* ZrNiCuZn in F4̄3m: r²SCAN ΔE_f -0.30 eV atom⁻¹